At the r2SCAN+rVV10 level, orthorhombic ZnK₂Cl₄ (Pnma) shows a unit cell volume of 768.0 Å³ and a number of formula units Z of 4.

At the r2SCAN level, Sn7C (Pmm2) shows a unit-cell volume of 236.7 Å³ and a number of atoms in the cell of 8.